Computed values

With r2SCAN, we obtain for Pd2HfIn (P4/mmm) a density of states at the Fermi energy of 0.48 per eV per atom.